DFT results

crystal & symmetry & method & bulk modulus [GPa] \\
\hline
lithium gallate (LiGaO$_{2}$) & No. 33 & HSE06+D3 & 102 \\
CoMgF$_{6}$ & No. 163 & r²SCAN+U & 51 \\
erbium cobaltite perovskite & - & r²SCAN+U & 229 \\
Al$_{3}$GaN$_{3}$P & No. 38 & DFT-PBEsol & 150 \\